Simulation summary

MgHfCuIn in P4mm, No. 99; DFT-r2SCAN; optical dielectric constant (real part, 633 nm) 4.4; dielectric loss factor ε″ at 633 nm wavelength 21
Rh2Pd3Pt2 in P-1, No. 2; DFT-r2SCAN; volume per atom 14.8 Å³ per atom
calcium oxide (CaO) in P6_3/mmc, No. 194, at 600 K; DFT-r2SCAN; median mean free path Λ of thermal energy carriers 31 nm; v_median of heat-carrying phonons 4.3 km/s; median lifetime of heat-carrying phonons 6.7 ps
TaRhB2 in Pnma, No. 62; DFT-r2SCAN; mean Bader charge on tantalum atoms 1.63 e; mean Bader charge on rhodium atoms -0.54 e; mean Bader charge on boron atoms -0.55 e